Computed values

compound & symmetry & theory & average plasma frequency [eV] \\
\hline
Co$_{2}$GaGe$_{2}$ & P$\bar{3}$m1 & r²SCAN, from the Fermi surface & 3.97 \\